DFT results

| Compound | Space group | Functional | Result |
|---|---|---|---|
| La$_{2}$TiPd$_{3}$Sb$_{4}$ | P$\bar{4}$m2, No. 115 | r²SCAN | La-5d N(E$_{F}$) per eV per La atom 0.55; La-4f N(E$_{F}$) per eV per La atom 0.087; Ti-3d N(E$_{F}$) per eV per Ti atom 0.86; Pd-4d N(E$_{F}$) per eV per Pd atom 0.16; Sb-5s N(E$_{F}$) per eV per Sb atom 0.036; Sb-5p N(E$_{F}$) per eV per Sb atom 0.19 |
| BaLa3Se4 | P63/mmc | r2SCAN+rVV10 | Ba-5d N(E$_{F}$) per eV per Ba atom 0.49; La-5d N(E$_{F}$) per eV per La atom 0.90; La-4f N(E$_{F}$) per eV per La atom 0.21; Se-4p N(E$_{F}$) per eV per Se atom 0.061 |
| Ti10FeSb5 | I422 | r²SCAN | Ti-3d N(E$_{F}$) per eV per Ti atom 0.99; Fe-3d N(E$_{F}$) per eV per Fe atom 0.81; Sb-5s N(E$_{F}$) per eV per Sb atom 0.007; Sb-5p N(E$_{F}$) per eV per Sb atom 0.064 |
| ScHfRhGa | P4mm, No. 99 | r²SCAN | Sc-3d N(E$_{F}$) per eV per Sc atom 0.55; Hf-5d N(E$_{F}$) per eV per Hf atom 0.55; Rh-4d N(E$_{F}$) per eV per Rh atom 0.47; Ga-4s N(E$_{F}$) per eV per Ga atom 0.043; Ga-4p N(E$_{F}$) per eV per Ga atom 0.17 |
| VMnNiPt | Pmmm, No. 47 | r²SCAN | V-3d N(E$_{F}$) per eV per V atom 1.03; Mn-3d N(E$_{F}$) per eV per Mn atom 0.18; Ni-3d N(E$_{F}$) per eV per Ni atom 0.34; Pt-5d N(E$_{F}$) per eV per Pt atom 0.14 |
| Sr$_{2}$Ag$_{3}$Zn$_{4}$Sn | P$\bar{4}$m2, No. 115 | r²SCAN | Sr-4d N(E$_{F}$) per eV per Sr atom 0.87; Ag-4d N(E$_{F}$) per eV per Ag atom 0.047; Zn-3d N(E$_{F}$) per eV per Zn atom 0.007; Sn-5s N(E$_{F}$) per eV per Sn atom 0.037; Sn-5p N(E$_{F}$) per eV per Sn atom 0.53 |
| La$_{3}$RuBi | Pnma, No. 62 | r2SCAN+rVV10 | La-5d N(E$_{F}$) per eV per La atom 0.67; La-4f N(E$_{F}$) per eV per La atom 0.052; Ru-4d N(E$_{F}$) per eV per Ru atom 0.15; Bi-6s N(E$_{F}$) per eV per Bi atom 0.014; Bi-6p N(E$_{F}$) per eV per Bi atom 0.14 |
| TiPdPt4 | Cmmm | r²SCAN | Ti-3d N(E$_{F}$) per eV per Ti atom 0.47; Pd-4d N(E$_{F}$) per eV per Pd atom 0.63; Pt-5d N(E$_{F}$) per eV per Pt atom 0.62 |
| Ag$_{4}$Au$_{8}$In | Pmm2, No. 25 | r²SCAN | Ag-4d N(E$_{F}$) per eV per Ag atom 0.044; Au-5d N(E$_{F}$) per eV per Au atom 0.075; In-5s N(E$_{F}$) per eV per In atom 0.077; In-5p N(E$_{F}$) per eV per In atom 0.51 |
| La$_{2}$Zn$_{4}$Ga$_{3}$Sn | P$\bar{4}$m2, No. 115 | r²SCAN | La-5d N(E$_{F}$) per eV per La atom 0.49; La-4f N(E$_{F}$) per eV per La atom 0.11; Zn-3d N(E$_{F}$) per eV per Zn atom 0.011; Ga-4s N(E$_{F}$) per eV per Ga atom 0.053; Ga-4p N(E$_{F}$) per eV per Ga atom 0.31; Sn-5s N(E$_{F}$) per eV per Sn atom 0.065 |
| La$_{2}$Pd$_{5}$Zn$_{3}$ | Ibam, No. 72 | r²SCAN | La-5d N(E$_{F}$) per eV per La atom 0.81; La-4f N(E$_{F}$) per eV per La atom 0.10; Pd-4d N(E$_{F}$) per eV per Pd atom 0.18; Zn-3d N(E$_{F}$) per eV per Zn atom 0.008 |
| MnPd$_{3}$Ga$_{2}$ | P4/mmm, No. 123 | r²SCAN | Mn-3d N(E$_{F}$) per eV per Mn atom 0.21; Pd-4d N(E$_{F}$) per eV per Pd atom 0.25; Ga-4s N(E$_{F}$) per eV per Ga atom 0.094; Ga-4p N(E$_{F}$) per eV per Ga atom 0.28 |
| Y2Au3ZnAl4 | P-4m2 | r²SCAN | Y-4d N(E$_{F}$) per eV per Y atom 0.76; Au-5d N(E$_{F}$) per eV per Au atom 0.083; Zn-3d N(E$_{F}$) per eV per Zn atom 0.012; Al-3p N(E$_{F}$) per eV per Al atom 0.34 |
| Pd2Pt3Zn | Fddd | r²SCAN | Pd-4d N(E$_{F}$) per eV per Pd atom 1.03; Pt-5d N(E$_{F}$) per eV per Pt atom 1.35; Zn-3d N(E$_{F}$) per eV per Zn atom 0.010 |
| Rb2LiPdBr6 | R-3m | r2SCAN+rVV10 | Pd-4d N(E$_{F}$) per eV per Pd atom 0.64; Br-4p N(E$_{F}$) per eV per Br atom 0.23 |
| Pd$_{5}$PbP | P4/mmm, No. 123 | r²SCAN | Pd-4d N(E$_{F}$) per eV per Pd atom 0.26; Pb-6s N(E$_{F}$) per eV per Pb atom 0.061; Pb-6p N(E$_{F}$) per eV per Pb atom 0.49; P-3p N(E$_{F}$) per eV per P atom 0.35 |
| SrPtSb | P$\bar{6}$m2, No. 187 | r2SCAN+rVV10 | Sr-4d N(E$_{F}$) per eV per Sr atom 0.33; Pt-5d N(E$_{F}$) per eV per Pt atom 0.50; Sb-5s N(E$_{F}$) per eV per Sb atom 0.025; Sb-5p N(E$_{F}$) per eV per Sb atom 0.76 |
| BaPdCu | P-6m2 | r²SCAN | Ba-5d N(E$_{F}$) per eV per Ba atom 0.37; Pd-4d N(E$_{F}$) per eV per Pd atom 0.17; Cu-3d N(E$_{F}$) per eV per Cu atom 0.12 |
| Ag$_{6}$ReBr$_{12}$ | R$\bar{3}$, No. 148 | r2SCAN+rVV10 | Ag-4d N(E$_{F}$) per eV per Ag atom 0.31; Re-5d N(E$_{F}$) per eV per Re atom 0.83; Br-4p N(E$_{F}$) per eV per Br atom 0.36 |
| BaPdH$_{4}$ | Cmcm, No. 63 | r²SCAN | Ba-5d N(E$_{F}$) per eV per Ba atom 0.42; Pd-4d N(E$_{F}$) per eV per Pd atom 0.51; H-1s N(E$_{F}$) per eV per H atom 0.12 |
| La$_{2}$MnPt$_{3}$Ga$_{4}$ | P$\bar{4}$m2, No. 115 | r²SCAN | La-5d N(E$_{F}$) per eV per La atom 0.87; La-4f N(E$_{F}$) per eV per La atom 0.098; Mn-3d N(E$_{F}$) per eV per Mn atom 0.52; Pt-5d N(E$_{F}$) per eV per Pt atom 0.29; Ga-4s N(E$_{F}$) per eV per Ga atom 0.039; Ga-4p N(E$_{F}$) per eV per Ga atom 0.58 |
| Y$_{4}$Pd$_{6}$Pt$_{7}$ | Im$\bar{3}$m, No. 229 | r²SCAN | Y-4d N(E$_{F}$) per eV per Y atom 0.21; Pd-4d N(E$_{F}$) per eV per Pd atom 0.24; Pt-5d N(E$_{F}$) per eV per Pt atom 0.29 |
| V$_{5}$Mo$_{4}$Pd | P4/mmm, No. 123 | r²SCAN | V-3d N(E$_{F}$) per eV per V atom 0.84; Mo-4d N(E$_{F}$) per eV per Mo atom 0.43; Pd-4d N(E$_{F}$) per eV per Pd atom 0.40 |
| Ba$_{2}$AgAuSb$_{2}$ | P$\bar{6}$m2, No. 187 | r2SCAN+rVV10 | Ba-5d N(E$_{F}$) per eV per Ba atom 0.005; Ag-4d N(E$_{F}$) per eV per Ag atom 0.004; Au-5d N(E$_{F}$) per eV per Au atom 0.007; Sb-5s N(E$_{F}$) per eV per Sb atom 0.001; Sb-5p N(E$_{F}$) per eV per Sb atom 0.025 |